With MACE-MPA-0 (machine-learned potential), we obtain for orthorhombic Pb<sub>3</sub>ZrTi<sub>2</sub>O<sub>9</sub> (space group Cmm2, no. 35) a unit-cell volume (Z = 2) of 444.3 Å³. With HSE06, we obtain for trigonal Pb<sub>3</sub>SeTe<sub>2</sub> (space group P-3m1, no. 164) a unit-cell volume of 196.6 Å³ and a number of formula units Z of 1. With SG4, we obtain for tetragonal Sc<sub>3</sub>Pd<sub>2</sub>Cu (space group P4/mmm, no. 123) a unit-cell volume of 103.5 Å³, a number of formula units Z of 1 and a volume per atom of 17.26 Å³. Calculations on tetragonal TiCuAl<sub>2</sub> (space group P4/mmm, no. 123) with EAM (force field) (remark: doubtful: it relaxed to a cell whose proportions differ from the given one's by over 8%) yield a unit-cell volume of 63.25 Å³ and a number of atoms in the cell of 4.